According to r2SCAN, NbMoB4 (P6/mmm) has a total magnetic moment of 0.00 μB/formula unit.
According to r2SCAN+rVV10, CBi2 (P-3) has a total magnetic moment of 0.00 μB/formula unit.
At the r2SCAN level, KIr₄As₂ (Cmmm, orthorhombic) shows a total magnetic moment of 0.00 μB/formula unit.
According to r2SCAN, Cu2Sb-type MnAlGe (P4/nmm, tetragonal) has a total magnetic moment of 2.36 μB/formula unit.
According to r2SCAN+rVV10, NiGa₃(NO₂)₄(NO₃)₁₆ (P1, triclinic) (remark: the magnetic order is undecided) has a total magnetic moment of 3.00 μB/formula unit.
According to r2SCAN, V7Fe17Ga4Al4 (I4mm) has a total magnetic moment of 0.00 μB/formula unit.
At the r2SCAN+U level, MoO₂ (Pnma, orthorhombic) shows a total magnetic moment of 2.00 μB/formula unit.
At the LDA level, VPd₃ (Pm3̄m, cubic) (remark: other calculations of this phase find no net moment) shows a total magnetic moment of 1.26 μB/formula unit.
According to r2SCAN+U, T′-La₄Ni₃O₈ has a total magnetic moment of 0.00 μB/formula unit.
At the r2SCAN+U level, MgNi₂F₆ (P3̄1m, trigonal) shows a total magnetic moment of 0.00 μB/formula unit.
At the HSE06 level, AgZnF₃ (R3̄c, rhombohedral) shows a total magnetic moment of 0.00 μB/formula unit.
At the LDA level, GdHgGa (P6₃/mmc, hexagonal) (remark: another spin order may be lower) shows a total magnetic moment of 7.22 μB/formula unit.
According to r2SCAN+U+rVV10, CrMoI₂Cl₄ (Fdd2, orthorhombic) has a total magnetic moment of 6.0 μB/formula unit.
At the r2SCAN+rVV10 level, La2FeC (Immm) shows a total magnetic moment of 0.00 μB/formula unit.
According to r2SCAN, La4O5 (P-3m1) has a total magnetic moment of 0.00 μB/formula unit.
According to r2SCAN, AgMnPO4 (P-1) has a total magnetic moment of 0.00 μB/formula unit.
At the PBE level, YRhH₃ (Pm3̄m, cubic) shows a total magnetic moment of 0.00 μB/formula unit.
At the r2SCAN+rVV10 level, CsZr₃N₄ (R3̄m, rhombohedral) shows a total magnetic moment of 0.00 μB/formula unit.
At the r2SCAN+U+rVV10 level, CaCuF4 (I4/mcm) shows a total magnetic moment of 0.00 μB/formula unit.
According to r2SCAN, Sr₂CeO₄ (Pbam, orthorhombic) has a total magnetic moment of 0.00 μB/formula unit.
At the AM05 level, MnFeP₂ (Cm, monoclinic) shows a total magnetic moment of 0.34 μB/formula unit.
At the PBE level, Co₂Si₅P₇ (P2₁, monoclinic) shows a total magnetic moment of 0.00 μB/formula unit.
According to TPSS, Ru₂Co₃PtAl₆ (P4/mmm, tetragonal) (remark: another spin order may be lower) has a total magnetic moment of 0.55 μB/formula unit.
At the r2SCAN level, HfFeRhSn (F-43m) shows a total magnetic moment of 0.00 μB/formula unit.